Compound; Space group; measured; Theory; Result
Cu2Pt3O8; C2/m; -; r2SCAN+U; "energy above hull 79 meV/atom; density 9.43 g/cm³; formation energy with spin-orbit coupling -0.694 eV/atom"
Tl3Y2ScTe6; C2/m; -; r2SCAN+rVV10; "energy above hull 5 meV/atom; cohesive energy 4.10 eV/atom; density 6.69 g/cm³; formation energy with spin-orbit coupling -1.145 eV/atom"
KIF; I4/mmm; -; r2SCAN+rVV10; "energy above hull 65 meV/atom; cohesive energy 3.00 eV/atom; density 3.80 g/cm³; formation energy with spin-orbit coupling -1.911 eV/atom"
BaSrZnAs2; Cmc21; -; r2SCAN+rVV10; "energy above hull 0.0 meV/atom; cohesive energy 3.56 eV/atom; density 5.15 g/cm³"
BiCuOTe; P4/nmm; -; r2SCAN; "energy above hull 24 meV/atom; cohesive energy 3.42 eV/atom; density 8.84 g/cm³; formation energy with spin-orbit coupling -0.497 eV/atom"
Ag2HgBr3Cl; Cm; -; r2SCAN+rVV10; "energy above hull 25 meV/atom; cohesive energy 2.36 eV/atom; density 6.28 g/cm³; formation energy with spin-orbit coupling -0.517 eV/atom"
CuPuCl6; C2/m; -; r2SCAN+U+rVV10; "energy above hull 52 meV/atom; density 4.21 g/cm³; formation energy with spin-orbit coupling -1.531 eV/atom"
MgIn2Se4; R-3m; -; r2SCAN+rVV10; "energy above hull 0.0 meV/atom; cohesive energy 3.47 eV/atom; density 4.98 g/cm³"
LaRhO3; Imma; LaRhO3 (perovskite, Pnma): density = 7.866 g/cm³ (from unit-cell volume); r2SCAN; "energy above hull 27 meV/atom; cohesive energy 5.94 eV/atom; density 7.72 g/cm³"
Na2ZnS2; Ibam; -; r2SCAN; "energy above hull 10 meV/atom; cohesive energy 3.08 eV/atom; density 2.80 g/cm³"
Li8Mn2Pd2O11; P1; -; r2SCAN+U; "energy above hull 64 meV/atom; density 4.47 g/cm³"
AgRhS2; R3m; -; r2SCAN; "energy above hull 38 meV/atom; cohesive energy 3.98 eV/atom; density 6.28 g/cm³"